First-principles data

monoclinic Ga₂O₃, defect pair of Zn at the Ga position and Ge at the Ga position (Zn_{Ga}–Ge_{Ga}) | PBE0 | binding energy Eb (Ge_{Ga}⁺ + Zn_{Ga}⁺ ⇌ (Ge_{Ga}–Zn_{Ga})²⁺, positive if bound) -0.14 eV | binding energy Eb (Ge_{Ga}⁺ + Zn_{Ga}⁰ ⇌ (Ge_{Ga}–Zn_{Ga})⁺, positive if bound) 0.24 eV | binding energy Eb (Ge_{Ga}⁺ + Zn_{Ga}⁻ ⇌ (Ge_{Ga}–Zn_{Ga})⁰, positive if bound) 0.51 eV
ZnO, defect pair of S at the O position and Al at the Zn position (S_{O}–Al_{Zn}) | HSE06 | binding energy Eb (Fermi energy at mid-gap, positive if bound) -0.50 eV | binding energy Eb (Fermi energy at the conduction band edge, positive if bound) -0.50 eV | binding energy Eb (neutral pair from neutral constituents, positive if bound) -0.50 eV
wurtzite GaN (space group P63mc), Zn on Ga's site next to a vacancy of Ga | HSE06 (remark: Zn_Ga–v_Ga(0) can rearrange into a lower defect; the host may rearrange around Zn_Ga–v_Ga(0); Zn_Ga–v_Ga can rearrange into a lower defect) | binding energy Eb (Zn_{Ga}⁻ + V_{Ga}⁺ ⇌ (Zn_{Ga}–V_{Ga})⁰, positive if bound) 0.84 eV
α-Al2O3 (space group R-3c), Ca on Al's site next to a vacancy of Al | PBE0 (remark: Ca_Al–v_Al(+3) can rearrange into a lower defect; the host may rearrange around Ca_Al–v_Al(+3); Ca_Al–v_Al can rearrange into a lower defect; v_Al(+2) can rearrange into a lower defect; the host may rearrange around v_Al(+2); v_Al can rearrange into a lower defect) | binding energy Eb (Ca_{Al}⁺ + V_{Al}²⁺ ⇌ (Ca_{Al}–V_{Al})³⁺, positive if bound) 0.89 eV
4H-SiC, silicon–carbon divacancy (V_{Si}–V_{C}) | r²SCAN (remark: v_Si can rearrange into a lower defect) | binding energy Eb (V_{C}²⁺ + V_{Si}⁻ ⇌ (V_{C}–V_{Si})⁺, positive if bound) 3.15 eV | binding energy Eb (V_{C}⁺ + V_{Si}⁻ ⇌ (V_{C}–V_{Si})⁰, positive if bound) 3.73 eV | binding energy Eb (V_{C}⁰ + V_{Si}⁻ ⇌ (V_{C}–V_{Si})⁻, positive if bound) 3.57 eV | binding energy Eb (V_{C}⁰ + V_{Si}²⁻ ⇌ (V_{C}–V_{Si})²⁻, positive if bound) 3.62 eV | binding energy Eb (V_{C}⁰ + V_{Si}³⁻ ⇌ (V_{C}–V_{Si})³⁻, positive if bound) 3.31 eV
baddeleyite (ZrO₂), defect pair of Ta at the Zr position and Ca at the Zr position (Ta_{Zr}–Ca_{Zr}) | HSE06 (remark: the host may rearrange around Ca_Zr–Ta_Zr(+1); the host may rearrange around Ca_Zr(0)) | binding energy Eb (Ca_{Zr}⁰ + Ta_{Zr}⁺ ⇌ (Ca_{Zr}–Ta_{Zr})⁺, positive if bound) 0.18 eV
rhombohedral LaAlO₃, defect pair of a La vacancy and Mg at the Al position (V_{La}–Mg_{Al}) | HSE06 | binding energy Eb (Mg_{Al}⁻ + V_{La}²⁻ ⇌ (Mg_{Al}–V_{La})³⁻, positive if bound) -0.05 eV | binding energy Eb (Mg_{Al}⁻ + V_{La}³⁻ ⇌ (Mg_{Al}–V_{La})⁴⁻, positive if bound) -0.36 eV
low quartz (SiO₂), defect pair of S at the O position and Ga at the Si position (S_{O}–Ga_{Si}) | HSE06 (remark: Ga_Si–S_O(+3) has rearranged away from the named sites; Ga_Si–S_O(+3) may not be converged; S_O(+2) may not be converged; the host may rearrange around S_O(+2)) | binding energy Eb (Ga_{Si}⁺ + S_{O}²⁺ ⇌ (Ga_{Si}–S_{O})³⁺, positive if bound) 4.65 eV
rutile (TiO₂), oxygen divacancy (V_{O}–V_{O}) | HSE06 (remark: sensitive to the host's soft mode) | binding energy Eb (Fermi level at the host's own trapped electron's level, positive if bound) -0.08 eV | binding energy Eb (neutral pair from neutral constituents, positive if bound) -0.08 eV
monoclinic HfO₂ (space group P2₁/c), defect pair of an O vacancy and Mg at the Hf position (V_{O}–Mg_{Hf}) | HSE06 | binding energy Eb (Mg_{Hf}²⁻ + V_{O}²⁺ ⇌ (Mg_{Hf}–V_{O})⁰, positive if bound) 1.78 eV | binding energy Eb (Mg_{Hf}²⁻ + V_{O}⁺ ⇌ (Mg_{Hf}–V_{O})⁻, positive if bound) 0.96 eV | binding energy Eb (Mg_{Hf}²⁻ + V_{O}⁰ ⇌ (Mg_{Hf}–V_{O})²⁻, positive if bound) 0.01 eV
c-In₂O₃, defect pair of Hf at the In position and Ge at the In position (Hf_{In}–Ge_{In}) | r²SCAN | binding energy Eb (Ge_{In}⁺ + Hf_{In}⁺ ⇌ (Ge_{In}–Hf_{In})²⁺, positive if bound) -0.31 eV
InGaZnO4 (space group P2/m), N on O's site next to interstitial F, an ordered alloy | PBE0 (remark: N_O–F_i(0) can rearrange into a lower defect; the host may rearrange around N_O–F_i(0); N_O–F_i can rearrange into a lower defect; F_i can rearrange into a lower defect) | binding energy Eb (N_{O}⁰ + Fᵢ⁰ ⇌ (N_{O}–Fᵢ)⁰, positive if bound) 1.31 eV
zircon-type HfSiO₄, defect pair of Ti at the Hf position and P at the Si position (Ti_{Hf}–P_{Si}) | PBE0 | binding energy Eb (P_{Si}⁺ + Ti_{Hf}⁰ ⇌ (P_{Si}–Ti_{Hf})⁺, positive if bound) 0.12 eV | binding energy Eb (P_{Si}⁺ + Ti_{Hf}⁻ ⇌ (P_{Si}–Ti_{Hf})⁰, positive if bound) 0.55 eV | binding energy Eb (P_{Si}⁺ + Ti_{Hf}²⁻ ⇌ (P_{Si}–Ti_{Hf})⁻, positive if bound) 1.02 eV | binding energy Eb (P_{Si}⁻ + Ti_{Hf}⁻ ⇌ (P_{Si}–Ti_{Hf})²⁻, positive if bound) 0.14 eV | binding energy Eb (P_{Si}⁻ + Ti_{Hf}²⁻ ⇌ (P_{Si}–Ti_{Hf})³⁻, positive if bound) 0.10 eV
bixbyite Sc₂O₃, defect pair of a Sc vacancy and Zr at the Sc position (V_{Sc}–Zr_{Sc}) | PBE0 | binding energy Eb (Zr_{Sc}⁺ + V_{Sc}³⁻ ⇌ (Zr_{Sc}–V_{Sc})²⁻, positive if bound) 1.00 eV
AlN, defect pair of Zr at the Al position and Ge at the Al position (Zr_{Al}–Ge_{Al}) | HSE06 (remark: the host may rearrange around Ge_Al–Zr_Al(-2)) | binding energy Eb (Fermi energy at the conduction band edge, positive if bound) 1.28 eV
2H-WS₂, defect pair of O at the S position and Nb at the W position (O_{S}–Nb_{W}) | HSE06 | binding energy Eb (Nb_{W}⁻ + O_{S}⁰ ⇌ (Nb_{W}–O_{S})⁻, positive if bound) 0.19 eV
hexagonal La₂O₃, defect pair of Zr at the La position and N at the O position (Zr_{La}–N_{O}) | r²SCAN (remark: the host may rearrange around N_O(+2)) | binding energy Eb (N_{O}²⁺ + Zr_{La}⁺ ⇌ (N_{O}–Zr_{La})³⁺, positive if bound) 0.57 eV
β-Si3N4 (space group P63/m), B on Si's site next to interstitial H | PBE0 | binding energy Eb (B_{Si}⁻ + Hᵢ⁺ ⇌ (B_{Si}–Hᵢ)⁰, positive if bound) 1.21 eV | binding energy Eb (B_{Si}⁻ + Hᵢ⁻ ⇌ (B_{Si}–Hᵢ)²⁻, positive if bound) -0.37 eV
HfZrO₄ (space group Pc), defect pair of W at the Hf position and Mg at the Hf position (W_{Hf}–Mg_{Hf}), ordered mixed crystal | HSE06 (remark: the host may rearrange around Mg_Hf–W_Hf(+2); the host may rearrange around Mg_Hf(0)) | binding energy Eb (Mg_{Hf}⁰ + W_{Hf}²⁺ ⇌ (Mg_{Hf}–W_{Hf})²⁺, positive if bound) 0.37 eV
Ge, defect pair of substitutional P and substitutional Ga (P_{Ge}–Ga_{Ge}) | HSE06 | binding energy Eb (Ga_{Ge}⁻ + P_{Ge}⁺ ⇌ (Ga_{Ge}–P_{Ge})⁰, positive if bound) 0.57 eV
zinc-blende GaAs (space group F-43m), S on As's site next to a vacancy of As | HSE06 (remark: S_As–v_As can rearrange into a lower defect; v_As can rearrange into a lower defect) | binding energy Eb (Fermi energy at the valence band edge, positive if bound) -0.21 eV